First-principles data

| Crystal | Space group | Theory | Remark | B/G | Speed of longitudinal sound waves [km/s] | Transverse sound velocity [km/s] | Mean sound velocity vm [km/s] | TD [K] | κL,min [W m-1 K-1] |
|---|---|---|---|---|---|---|---|---|---|
| Sr5Sn2Bi | I4/mcm | r2SCAN | metallic, and in good metals electrons carry most of the heat | 1.33 | 3.50 | 2.15 | 2.37 | 210 | 0.39 |